First-principles data

According to r²SCAN+rVV10, Ba3AsN (P63/m) has a lowest optical vibration of 31 cm⁻¹, a highest vibration at Γ, with the longitudinal shift of 470 cm⁻¹ and a total width of the hyperbolic ranges of 255 cm⁻¹.
According to r²SCAN+rVV10, PbLa2Se4 (I-42d) has a lowest optical vibration of 31 cm⁻¹ and a highest vibration at Γ, with the longitudinal shift of 203 cm⁻¹.
According to r²SCAN+rVV10, CsNbB2O6 (Pmn21) has a lowest optical vibration of 16 cm⁻¹, a highest vibration at Γ, with the longitudinal shift of 1532 cm⁻¹, a total width of the hyperbolic ranges of 722 cm⁻¹ and a lowest polar vibration of 43 cm⁻¹.
At the r²SCAN+rVV10 level, TiO2 (P-31m) shows a lowest optical vibration of -44 cm⁻¹.
At the DFT (r2SCAN) level, V2BeC2 (R-3m) shows a lowest optical vibration of 119 cm⁻¹, a highest vibration at Γ, without the longitudinal shift of 782 cm⁻¹ and a root-mean-square frequency of the vibrations of 517 cm⁻¹.